Calculated properties

La2MoN6W (R3) | PBEsol | cell volume V (hexagonal axes) 380.1 Å³ | number of atoms in the cell 30